According to r2SCAN+rVV10 with HSE06 band edges, a Br_Se center in GaSe (space group C2/m) (4i Wyckoff site with reduced coordinates (0.04, 0, 0.33)) has an ε(+1/-1) − Ev of 1.57 eV and an Ec − ε(+1/-1) of 0.59 eV. At the r2SCAN with HSE06 band edges level, interstitial H in CdSiP2 (space group I-42d) shows an ε(+1/-1) − Ev of 1.46 eV and an Ec − ε(+1/-1) of 0.55 eV.